When intermetallic Hg2Sn (space group P-3m1) is calculated with r2SCAN+rVV10, the plasma frequency ωp along a is 7.47 eV, the ωp (E ∥ b) is 7.47 eV, the ωp,c is 8.33 eV and the maximum plasma frequency over all directions is 8.33 eV. When intermetallic Zn3In (space group P6_3/mmc) is calculated with r2SCAN+rVV10, the plasma frequency ωp along a is 9.42 eV, the ωp (E ∥ b) is 9.42 eV, the ωp,c is 9.92 eV and the maximum plasma frequency over all directions is 9.92 eV.